orthorhombic Sc₂Pd₃Cu₃ (space group Pmmm, #47) by r2SCAN → electrons per atom (filled shells, Sc 3d) 1.8, band centre from the Fermi level (filled shells, Sc 3d) -3.44 eV, electrons per atom (filled shells, Pd 4d) 9.3, band centre from the Fermi level (filled shells, Pd 4d) -4.02 eV, electrons per atom (filled shells, Cu 3d) 9.7, band centre from the Fermi level (filled shells, Cu 3d) -3.47 eV